DFT results

Compound; Space group; System; Functional; Remark; Result
ZrSnNa₂Se₄; P2/m; -; HSE; -; formation energy -1.19 eV per atom
MgPd3B; Cm; -; r²SCAN; -; "absorption of a small sphere in water (400 to 700 nm) 19 μm²/μm³; absorption of a small sphere in water (700 to 1350 nm) 5.8 μm²/μm³"
Pd₂Rh₂Sr₃Ba₂Ge₄H₅F; Imm2; -; GGA-PBEsol; -; "density 6.00 g/cm³; states at Fermi level 0.22 per eV per atom"
Ga₆AgMg₅; Immm; -; r²SCAN; -; "mean Bader charge (Mg) 1.53 e; mean Bader charge (Ag) -0.67 e; mean Bader charge (Ga) -1.17 e"
VPbLi₂Cl₆; R3; -; HSE; -; "computed least direct gap 3.81 eV; computed band gap with spin-orbit coupling 3.12 eV"
Ga₄Zn₅Ag; R3̄m; -; r²SCAN; -; "shear modulus 21.2 GPa; Young's modulus 58.2 GPa; Poisson ratio 0.37; density 7.41 g/cm³; hydrostatic bulk modulus 74.8 GPa; universal anisotropy index 5.1"
SnNi₉Cr₂; P4/mmm; -; r²SCAN; -; formation energy -0.01 eV per atom
CrScBr₆; P3̄1c; -; HSE; -; computed band gap 3.21 eV
pseudowollastonite-type barium metagermanate; -; at 600 K; r²SCAN; -; "median free path (heat carriers) 18 nm; median speed (heat carriers) 2.3 km/s; median lifetime (heat carriers) 5.3 ps"
SnAu₂BaSeS₃; P1; p-type carriers; r²SCAN + SOC; The undoped crystal's own electrons and holes change the coefficient by 10 μV/K or more up to 10¹⁸ per cm³ at 900 K, and the second set's often at heavier doping and lower temperature too. Those values hang on the gap, and on giving electrons and holes the same relaxation time. r2SCAN usually makes a gap too narrow. HSE06 gives these bands a gap of 1.42 eV; "highest power factor over relaxation time (300 K) 3.9 ×10¹⁰ W/(m K² s); highest power factor over relaxation time (600 K) 10 ×10¹⁰ W/(m K² s); highest power factor over relaxation time (900 K) 16 ×10¹⁰ W/(m K² s)"
Co₂Zr₂Hf₃; C2/m; -; r²SCAN; metallic, and in good metals electrons carry most of the heat; "bulk over shear modulus 2.38; longitudinal sound speed 4.17 km/s; transverse sound speed 2.16 km/s; mean sound speed 2.42 km/s; Debye temperature 270 K; minimum lattice thermal conductivity 0.66 W/(m K)"
nickel digermanide; C2/m; -; GGA-PBEsol; -; lowest optical phonon at the zone centre (negative if imaginary) 115.0 cm⁻¹
Hg2TiSe2S2; Fmm2; -; rVV10; doubtful: it includes the strain energy of another functional's geometry; formation energy -0.50 eV per atom
Ni₂FeMgC; P4/mmm; -; GGA-PBEsol; -; bulk modulus 197 GPa
InGaP (In fraction 0.5)/InGaAs (In fraction 0.0625) interface, strained to GaAs (001); -; -; HSE06 + SOC; -; "electron barrier from the first layer into the second -0.253 eV; hole barrier from the first layer into the second -0.496 eV; computed first layer's gap 1.940 eV; computed second layer's gap 1.191 eV"
NiCeGe; P6₃/mmc; -; r²SCAN; -; "nearest neighbours (Ni–Ge) 2.41 Å; nearest neighbours (Ce–Ni) 3.08 Å"
LaAlO; P4/nmm; +2% biaxial strain in the (001) plane, other dimensions held; r²SCAN; -; "density of states within about 0.2 eV of the Fermi level 0.492 states/eV per atom; energy relative to the unstrained cell 7.023 meV/atom; mean in-plane stress, positive in tension 2.505 GPa"
Cu2BeGeSe4; I-42m; (110) surface; r²SCAN; -; surface energy 0.45 J/m²
GaAgSiSe₄; I4̄; -; r²SCAN and r²SCAN+rVV10; -; highest polar longitudinal frequency 434 cm-1
AlPdMg₂; P6₃/mmc; -; r²SCAN; -; "colour CIELAB (L*) 83; colour CIELAB (a*) -3; colour CIELAB (b*) 12; colour CIELAB (C*) 13"
YSc2N3; Pmmn; (100) surface, 6.5 Å film; BEEF-vdW; -; surface electron affinity 2.55 eV
TaPdGa; I4mm; -; r²SCAN; -; "permittivity at 633 nm (ε1) 7.1; permittivity at 633 nm (ε2) 19"
Bi4TeSeS; R-3m; 2 + 2 superlattice; DFT-LDA; -; formation energy -0.23 eV per atom
LuCeO₃; Pnma; -; r²SCAN+U; -; net magnetic moment 0.20 μB per atom